## TiSnO4 [Cmmm]
evGW0 results
calculated E_g: 4.1 eV

## Ba2HfTaO6 [Fm-3m]
r²SCAN results
calculated E_g: 0.0 eV